We ran r2SCAN on SrAl4S7 (No. 31) and found that its elastic stiffness C44 is 14.7 GPa, its elastic stiffness C55 is 7.9 GPa and its elastic stiffness C66 is 8.7 GPa. We ran HSE06 on CsRbAl6Ge2Sb4 (Pm) and found that its net magnetization is 0.0 Bohr magnetons per atom. We ran HSE06 + spin-orbit coupling on n-type conduction in Rb2U3O8(TeO3)2 (No. 2) (remark: The electrons are so heavy that they may hop rather than move in bands, which the calculation assumes) and found that its absolute Seebeck coefficient S(T = 600 K) at doping level N = 1e+18 cm⁻³ is -777 μV K⁻¹, its absolute Seebeck coefficient S(T = 600 K) at doping level N = 1e+19 cm⁻³ is -578 μV K⁻¹, its absolute Seebeck coefficient S(T = 600 K) at doping level N = 1e+20 cm⁻³ is -380 μV K⁻¹ and its absolute Seebeck coefficient S(T = 600 K) at doping level N = 1e+21 cm⁻³ is -177 μV K⁻¹. We ran r²SCAN+rVV10 on KDyTe2 (No. 166) (remark: 4f moments left out) and found that its net magnetization is 0.0 Bohr magnetons per atom. We ran r²SCAN+rVV10 on Cs6OCl4 (R-3c) and found that its constant-volume specific heat capacity at 298 K is 0.281 J/(g K). We ran r²SCAN+U on LiFeF3 (No. 11) and found that its E_f is -2.8 eV atom⁻¹. We ran AM05 on SnPb2Ge2Si (No. 8) and found that its density of states within about 0.4 eV of the Fermi energy is 0.190 states/eV per atom. We ran OFR2 on PtSi2 (No. 225) and found that its E_f is -0.4 eV atom⁻¹.